SrPd4As2 (Cmmm) by r²SCAN → cell volume V (14 atoms) 260.7 Å³
ZrCoAs (P4/nmm) by HISS → cell volume V 104.5 Å³, number of formula units Z 2
LiYO2 (P4/nmm) by LDA → cell volume V 94.61 Å³, number of atoms in the cell 8
PtRuNi2Si4 (Pm) by PBEsol → cell volume V (8 atoms) 104.8 Å³
Ce2MnScS6 (R3) by r²SCAN → cell volume V (hexagonal axes) 703.8 Å³, number of atoms in the cell 30
β-Sn (I41/amd) by PBE+D3(BJ) → cell volume V (4 atoms) 108.5 Å³, volume per atom 27.12 Å³
PtTe2 (P-3m1) by LDA → cell volume V (Z = 1) 70.44 Å³, volume per atom 23.48 Å³
In3GaTeSe2S (P2/m) by PET-MAD-S 1.6+D3(BJ) (machine-learned potential) → cell volume V 460.8 Å³, number of atoms in the cell 16, volume per atom 28.80 Å³
TiPd2 (I4/mmm) by SevenNet-0 (machine-learned potential) → cell volume V 93.46 Å³, number of formula units Z 2
Ti2Nb4O (C2/m) by r²SCAN → cell volume V (14 atoms) 217.8 Å³
HfZr4C4 (P-1) by r²SCAN → cell volume V 259.9 Å³, number of atoms in the cell 18
lanthanum(II) bromide (R3m) by r²SCAN+D3(BJ) → cell volume V (hexagonal axes, Z = 3) 303.8 Å³
V2W3C2N3 (Pm) by CHGNet 0.3.0 (machine-learned potential) → cell volume V (Z = 1) 98.03 Å³
Au2Ga2SeTe3 (C2) by vdW-DF-cx → cell volume V 470.1 Å³, number of formula units Z 2
Na7Li (Fm-3m) by r²SCAN → cell volume V 1140 Å³, number of atoms in the cell 32
TiTaC (R3m) by PBE → cell volume V (hexagonal axes) 122.8 Å³, number of atoms in the cell 9
Fe3Co2Ga (C2/m) by HSE06 → cell volume V (12 atoms) 148.4 Å³
Mo2IrCuAl2 (F222) by r²SCAN+SOC → cell volume V 356.1 Å³, number of atoms in the cell 24
LiBaPb2MgF9 (Cm) by HSE06 → cell volume V 390.0 Å³, number of atoms in the cell 28, volume per atom 13.93 Å³
In2PAs (R3m) by PET-OMAD-S (machine-learned potential) → cell volume V (hexagonal axes) 321.5 Å³, number of atoms in the cell 12
AcGaO3 (R-3c) by r²SCAN → cell volume V (hexagonal axes, Z = 6) 369.6 Å³, volume per atom 12.32 Å³
chromium heminitride (P-31m) by HSEsol → cell volume V (Z = 3) 94.14 Å³, volume per atom 10.46 Å³
Hg5Se4Te (R3m) by BEEF-vdW → cell volume V (hexagonal axes) 995.6 Å³, number of formula units Z 3
SrMg6Ga4 (P-6m2) by r²SCAN → cell volume V 239.0 Å³, number of formula units Z 1, volume per atom 21.73 Å³
MgHg3O4 (P-43m) by GAM → cell volume V 138.7 Å³, number of formula units Z 1
C18H16N2O4 (P-1) by rVV10 → cell volume V 372.6 Å³, number of formula units Z 1, volume per atom 9.315 Å³
Hf5SnSb2 (I4/mcm) by r²SCAN → cell volume V (32 atoms) 688.3 Å³, volume per atom 21.51 Å³
RbPb2Br5 (I4/mcm) by vdW-DF3-opt2 → cell volume V (Z = 4) 1010 Å³
NbTaMo4 (P3m1) by PBEsol → cell volume V 95.85 Å³, number of atoms in the cell 6
Ca3Au4Zn2Ga5 (Immm) by r²SCAN → cell volume V (Z = 2) 538.2 Å³
Rb4Ag2BiAs (Amm2) by r²SCAN+rVV10 → cell volume V 565.4 Å³, number of atoms in the cell 16
TaW3 (Immm) by EAM (force field) → cell volume V (Z = 2) 130.4 Å³